Task: estimate the DFT (r2SCAN) result for the Li-Hf-Rh compound LiHfRh2 [Fm-3m].
Answer: ρ(300 K) for 8 nm × 8 nm wire from r2SCAN 14.5 μΩ cm